Calculated properties

Q: What does r2SCAN meta-GGA give for AlY₅S₄ in I4/m?
A: The mass density is 4.44 g/cm^3, the ΔE vs. competing phases is 31 meV atom⁻¹, the cohesive energy is 5.48 eV atom⁻¹ and the electronic density of states at the Fermi level N(EF) is 0.29 per eV per atom.

Task: estimate the r2SCAN+rVV10 result for a-In₀.₆₇Ga₀.₃₃O₁.₅ (remark: a learned potential made the glass).
Answer: ρ 6.365 g/cm^3, elastic modulus 101.299 GPa, average cation coordination number 5.225, average bond distance 2.080 Å and formation energy -1.838 eV atom⁻¹